Computed values

formula	symmetry	theory	unit-cell volume (36 atoms) [Å³]	volume per atom [Å³]
Bi3Ba4KO	I4/mcm	SevenNet-0 (machine-learned potential)	1435	39.87